BaSiF6 in R-3 / r²SCAN+D3(BJ)-ATM / unit cell volume (hexagonal axes) 318.9 Å³ / number of atoms in the cell 24 / volume per atom 13.29 Å³